Simulation summary

Crystal	Symmetry	Case	Functional	Result
pectolite (NaCa₂Si₃O₈(OH))	-	Si self-interstitial, growth conditions giving the lowest defect formation energy	r²SCAN with HSE06 band edges	formation energy with Fermi level at valence band top (charge +4) -4.89 eV; formation energy with Fermi level at valence band top (charge +2) 1.11 eV; formation energy with Fermi level at valence band top (charge +1) 5.67 eV; formation energy with Fermi level at valence band top (charge 0) 10.24 eV; formation energy with Fermi level at valence band top (charge -1) 15.05 eV
LiNiIrO₄	Imma	-	r²SCAN+U	magnetic moment 0.00 μB/atom